Simulation summary

r2SCAN gives rubidium hexafluorozirconate in #164 a total magnetic moment per formula unit of 0.00 μB.